Simulation summary

We ran r2SCAN on Ga2Ti6N in #139 and found that its nearest-neighbour Ti–N distance is 2.07 Å and its nearest-neighbour Ti–Ga distance is 2.83 Å.

We ran r2SCAN on Hf5Sc3 in #25 and found that its dNN(Hf–Hf) is 3.12 Å, its nearest-neighbour Sc–Hf distance is 3.14 Å and its dNN(Sc–Sc) is 3.17 Å.

We ran r2SCAN on AlTi2B2 in #65 and found that its dNN(B–B) is 1.76 Å, its nearest-neighbour Ti–B distance is 2.33 Å and its nearest-neighbour Al–B distance is 2.37 Å.

We ran r2SCAN on ZnNi2HfSb2 in #122 and found that its nearest-neighbour Hf–Ni distance is 2.59 Å, its nearest-neighbour Ni–Sb distance is 2.59 Å and its nearest-neighbour Ni–Zn distance is 2.61 Å.

When La2NiPd in Amm2 is calculated with r2SCAN, the nearest-neighbour Ni–Pd distance is 2.89 Å, the nearest-neighbour La–Ni distance is 3.05 Å and the nearest-neighbour La–Pd distance is 3.05 Å.

We ran r²SCAN+rVV10 on C10H6OS2 in P212121 and found that its nearest-neighbour C–H distance is 1.08 Å, its nearest-neighbour C–O distance is 1.36 Å, its dNN(C–C) is 1.37 Å and its nearest-neighbour C–S distance is 1.71 Å.

When NpAc3K4Te8 in #166 is calculated with r²SCAN+rVV10, the nearest-neighbour Np–Te distance is 3.22 Å, the nearest-neighbour Ac–Te distance is 3.32 Å and the nearest-neighbour K–Te distance is 3.51 Å.

We ran r2SCAN on Co2LaB2 in #139 and found that its nearest-neighbour Co–B distance is 1.97 Å and its nearest-neighbour La–B distance is 3.07 Å.

When RbDy2CuSe4 in Cmcm is calculated with r²SCAN+rVV10, the nearest-neighbour Cu–Se distance is 2.43 Å, the nearest-neighbour Dy–Se distance is 2.81 Å and the nearest-neighbour Rb–Se distance is 3.26 Å.

We ran r2SCAN on Cu2Ni3Sc in #191 and found that its dNN(Ni–Ni) is 2.38 Å, its nearest-neighbour Ni–Cu distance is 2.40 Å and its nearest-neighbour Sc–Cu distance is 2.75 Å.

We ran r2SCAN on Al12Mg16P in #160 and found that its nearest-neighbour Mg–P distance is 2.60 Å, its dNN(Al–Al) is 2.67 Å, its nearest-neighbour Mg–Al distance is 2.85 Å and its dNN(Mg–Mg) is 2.97 Å.

When monoclinic Li2MnS2O8 is calculated with r²SCAN+U, the nearest-neighbour S–O distance is 1.47 Å, the nearest-neighbour Li–O distance is 1.92 Å and the nearest-neighbour Mn–O distance is 2.13 Å.

When PtRhSr2 in #38 is calculated with r2SCAN, the nearest-neighbour Rh–Pt distance is 2.50 Å, the nearest-neighbour Sr–Rh distance is 3.00 Å and the nearest-neighbour Sr–Pt distance is 3.06 Å.

We ran r2SCAN on Mg5Ge3 in I4/mcm and found that its dNN(Ge–Ge) is 2.48 Å and its nearest-neighbour Mg–Ge distance is 2.68 Å.

When Cs2Te2 in P-62m is calculated with r²SCAN+rVV10, the dNN(Te–Te) is 2.79 Å and the nearest-neighbour Cs–Te distance is 3.82 Å.

When ZnPd5Mg2 in #55 is calculated with r2SCAN, the nearest-neighbour Pd–Zn distance is 2.57 Å and the nearest-neighbour Mg–Pd distance is 2.67 Å.

When Ni7V6 in #166 is calculated with r2SCAN, the dNN(V–V) is 2.22 Å, the dNN(Ni–Ni) is 2.31 Å and the nearest-neighbour V–Ni distance is 2.53 Å.

When Cs2Cu3ZnF12 in R-3m is calculated with r2SCAN, the nearest-neighbour Cu–F distance is 1.88 Å, the nearest-neighbour Zn–F distance is 2.01 Å and the nearest-neighbour Cs–F distance is 3.11 Å.

We ran r²SCAN+rVV10 on SnHgAg2Te2Se2 in #42 and found that its nearest-neighbour Sn–Se distance is 2.58 Å, its nearest-neighbour Ag–Se distance is 2.62 Å, its nearest-neighbour Hg–Se distance is 2.74 Å and its nearest-neighbour Ag–Te distance is 2.76 Å.

We ran r2SCAN on YSc2Cu9 in R-3m and found that its dNN(Cu–Cu) is 2.47 Å, its nearest-neighbour Y–Cu distance is 2.88 Å and its nearest-neighbour Sc–Cu distance is 2.89 Å.

When Pb2InPa in #123 is calculated with r2SCAN, the nearest-neighbour In–Pb distance is 3.34 Å and the nearest-neighbour Pa–Pb distance is 3.34 Å.

We ran r²SCAN+rVV10 on SrCa2YTe4 in P2/m and found that its nearest-neighbour Ca–Te distance is 3.12 Å, its nearest-neighbour Y–Te distance is 3.14 Å and its nearest-neighbour Sr–Te distance is 3.23 Å.

When RuCoMnGe in #216 is calculated with r2SCAN, the nearest-neighbour Co–Ge distance is 2.55 Å, the nearest-neighbour Mn–Co distance is 2.55 Å and the nearest-neighbour Mn–Ru distance is 2.55 Å.

When Ca6AsP2N in P21/c is calculated with r2SCAN, the nearest-neighbour Ca–N distance is 2.43 Å, the nearest-neighbour Ca–As distance is 2.82 Å and the nearest-neighbour Ca–P distance is 2.88 Å.